Computed values

With r2SCAN+D3, we obtain for amorphous Ge27Sb13Se31.8S28.2 (remark: a learned potential made the glass) a formation energy per atom (ΔE_f) of -0.213 eV atom⁻¹.

With r2SCAN, we obtain for 33.8Y₂O₃·49.6SiO₂·16.5Al₂O₃ glass (remark: a learned potential made the glass) a formation energy per atom (ΔE_f) of -3.365 eV atom⁻¹.

With r2SCAN, we obtain for 55.6SrO·33.3SiO₂·11.1Al₂O₃ glass (remark: a learned potential made the glass) a formation energy per atom (ΔE_f) of -3.181 eV atom⁻¹.